Computed values

Rb2W2O7 [P21/c] by r2SCAN meta-GGA => hole mass (along a) 0.92 m_e, hole mass (along c) 26 m_e
C10H10Cl4N2Pt [C2/m], P = 3 GPa by HSE06+D3(BJ) (remark: without LO-TO splitting) => highest zone-center phonon frequency 3300 cm⁻¹
Y5Pd2Cd [I4/mcm] by r2SCAN meta-GGA (remark: the magnetic order is undecided) => largest atomic moment 0.07 μB, magnetisation 0.04 T, size of the spin polarisation at Fermi level 3 %, lead of parallel spins over the best other order 4 meV per magnetic atom
Rb4SeTe [R-3m], -3.6% biaxial (11-20) strain at constant perpendicular cell length by r2SCAN meta-GGA => mean distance to the nearest neighbour 3.419 Å, shortest distance from Se to its first shell of neighbours 3.364 Å, longest distance from Se to its first shell of neighbours 3.499 Å